First-principles data

Crystal  Space group  Theory  Result
NaMnGe  P4/nmm, #129  DFT (r2SCAN)  magnetic moment per atom 1.30 Bohr magnetons per atom
hexagonal InGaO3  P6_3/mmc, #194  G₀W₀@r²SCAN (with r²SCAN's spin-orbit coupling added)  theoretical lowest direct G₀W₀ quasiparticle gap including SOC 4.03 eV; theoretical G₀W₀+SOC gap difference E_g(direct) − E_g(fundamental) 0.30 eV